* amorphous Ga₀.₆Zr₀.₄O₁.₇/4H-SiC insulator-semiconductor interface: r2SCAN with hybrid band edges (remark: a learned potential made the glass) hole barrier 2.218 eV
* Na2PdSe2 (Cmc21), electrons: HSE06 + spin-orbit coupling highest power factor over relaxation time (300 K) 17 ×10¹⁰ W/(m K² s), highest power factor over relaxation time (600 K) 39 ×10¹⁰ W/(m K² s), highest power factor over relaxation time (900 K) 67 ×10¹⁰ W/(m K² s)
* Ga₄Au₃PtBa₂ (P4̄m2): r2SCAN meta-GGA energy of formation -0.68 eV per atom
* In14Sn5S26 (Cm): r2SCAN meta-GGA nearest neighbours (In–S) 2.48 Å, nearest neighbours (Sn–S) 2.66 Å
* SnCuSm₃S₇ (P6₃): r2SCAN meta-GGA mean Bader charge (Sm) 1.98 e, mean Bader charge (Cu) 0.39 e, mean Bader charge (Sn) 1.61 e, mean Bader charge (S) -1.13 e
* CdBeSe2 (Pna21), Cd vacancy: HSE06 hybrid DFT transition level above valence band (-1/-2) 0.83 eV, transition level below conduction band (-1/-2) 1.99 eV
* AuSrAs (P6₃mc), in the CaAuAs lattice: DFT (PBEsol) mean distance to the nearest neighbour 2.754 Å, mean distance from the Sr site to its 12 nearest neighbours 3.199 Å
* Zn₂Pt₂Sr (I4/mmm): r2SCAN meta-GGA bulk modulus 100 GPa
* MgCd2Te3 (Cc), N on Te's site, site 4a at 0.38 0.42 0.13, in the growth that favours it most: r2SCAN+rVV10 with HSE06 band edges formation energy with Fermi level at valence band top (charge +1) 3.31 eV, formation energy with Fermi level at valence band top (charge 0) 3.11 eV, formation energy with Fermi level at valence band top (charge -1) 3.20 eV
* Ba2ThMoO6 (I4/m): r2SCAN+U shifted to the HSE06 gap refractive index at long wavelengths 2.17, electronic permittivity 4.70, refractive index at 589 nm 2.25, birefringence at long wavelengths 0.019, birefringence at 589 nm 0.029, onset of direct absorption at 1 per μm 3.47 eV
* In3AlF6 (Fmmm): HSE06 hybrid DFT theoretical least direct gap 1.85 eV, theoretical band gap with spin-orbit coupling 1.75 eV
* Ba₃Ge₂N₂ (P2₁/m): r2SCAN+rVV10 bulk modulus 47 GPa
* cubic Ni₃Si(110)/orthorhombic SrCaSn(100): r2SCAN+rVV10 (remark: this method failed a lab check: work of separation) work of separation 2.16 J/m²
* In₇Cu₂Ca₃ (R3̄m): r2SCAN meta-GGA colour CIELAB (L*) 84, colour CIELAB (a*) 1, colour CIELAB (b*) 2, colour CIELAB (C*) 2
* CuHfAs₂ (P4/nmm): r2SCAN meta-GGA plasma frequency 4.71 eV, rms Fermi velocity 6.13 ×10⁵ m/s, resistivity times mean free path 15.3 ×10⁻¹⁶ Ω m², lowest plasma frequency 2.55 eV, highest plasma frequency 5.47 eV, resistivity times mean free path along best axis 11.5 ×10⁻¹⁶ Ω m²
* VLiO₂ (C2/m): r2SCAN+U distance to the next valence band of its spin 0.21 eV
* CrHfSi (Pnma): r2SCAN meta-GGA elastic constant (C44) 120 GPa, elastic constant (C55) 98.0 GPa, elastic constant (C66) 136 GPa
* CdCaCs₂Br₆ (P3̄m1): r2SCAN+rVV10 shifted to the HSE06 gap onset of direct absorption at 1 per μm 4.66 eV, theoretical onset above band gap 0.22 eV, onset of direct absorption at 10 per μm 5.26 eV, direct absorption at 589 nm 0.00 per μm, efficiency of an ideal solar cell 0.5 μm thick by direct absorption 0.0 %
* UCs₂Cl₄F₂ (P1̄): r2SCAN+U theoretical least direct gap 2.26 eV, theoretical band gap with spin-orbit coupling 2.02 eV
* Pd₄MgSb (C2/m), neutral antimony-on-palladium antisite defect (next to 2 Mg, 7 Pd and 3 Sb), vs. pure elements, 36 atoms/cell: HSE06 hybrid DFT (remark: doubtful: it includes the strain energy of another functional's geometry) defect formation energy 0.76 eV
* ZrScN₂ (P4/mmm): r2SCAN meta-GGA resistivity at 300 K of a square wire 8 nm wide in r2SCAN, with any correction for spin-orbit coupling 19.8 μΩ cm, Drude lifetime of the electrons at 300 K in r2SCAN, with any correction for spin-orbit coupling 10.3 fs, phonon-limited resistivity at 77 K by Ziman's formula 0.56 μΩ cm, plasma energy in r2SCAN, with any correction for spin-orbit coupling 6.65 eV, rise of the phonon-limited resistivity with temperature at 300 K in r2SCAN, with any correction for spin-orbit coupling 0.482 % per K, ratio of the highest to the lowest resistivity by direction in r2SCAN, with any correction for spin-orbit coupling 1.09
* RuTi₃Te₆ (R3̄): r2SCAN + spin-orbit coupling magnetic anisotropy constant -0.42 MJ/m³, magnetic anisotropy energy -0.21 meV per magnetic atom, spin magnetisation 0.09 T
* ordered GeSb₀.₅As₁.₅ (Pbam): r2SCAN+rVV10 with the gap of HSE06, with independent particles film's extinction coefficient k at 365 nm 2.51, film's refractive index n at 365 nm 4.01
* silicon monoselenide (Pnma): HSE06 hybrid DFT theoretical least direct gap 0.84 eV
* (112̄1)-oriented Zn₅Dy surface (P6/mmm): r2SCAN meta-GGA surface energy 1.26 J/m²
* Ti3NbIn2N2 (P3m1): r2SCAN meta-GGA mean Bader charge (Ti) 1.42 e, mean Bader charge (Nb) 1.03 e, mean Bader charge (In) -0.76 e, mean Bader charge (N) -1.89 e
* CrScO₄ (I4₁/amd): r2SCAN meta-GGA site moments (Cr) 0.80 μB
* NbScO₃ (Pca2₁): r2SCAN meta-GGA volume 11.8 Å³ per atom
* TiCe₂K₃S₆ (C2/m): r2SCAN+rVV10 volume 25.7 Å³ per atom
* Y₂CaS₄ (Cmcm): r2SCAN meta-GGA elastic constant (C44) 32.1 GPa, elastic constant (C55) 19.8 GPa, elastic constant (C66) 48.0 GPa
* CaSi₂B₂O₈ (P1̄): r2SCAN meta-GGA lattice thermal conductivity along a at 300 K by the Boltzmann equation in r2SCAN 4.50 W/(m K), lattice thermal conductivity along b at 300 K by the Boltzmann equation in r2SCAN 4.08 W/(m K), lattice thermal conductivity along c at 300 K by the Boltzmann equation in r2SCAN 3.95 W/(m K), free path beyond which half of the heat is carried at 300 K by the Boltzmann equation in r2SCAN 10.6 nm, mean lattice thermal conductivity with one isotope of each element at 300 K by the Boltzmann equation in r2SCAN 4.16 W/(m K), share of the heat-carrying phonons' scattering that is by four-phonon collisions at 300 K by the Boltzmann equation in r2SCAN 7.4 %
* Cu₂PbGeS₄ (I4̄2m): r2SCAN meta-GGA nearest neighbours (Ge–S) 2.23 Å, nearest neighbours (Cu–S) 2.35 Å, nearest neighbours (Pb–S) 2.87 Å